We ran r2SCAN+rVV10 on monoclinic Cs3Nd2ErSe6 (space group C2/m, no. 12) and found that its nearest neighbours (Er–Se) is 2.87 Å, its nearest neighbours (Nd–Se) is 2.97 Å and its nearest neighbours (Cs–Se) is 3.56 Å.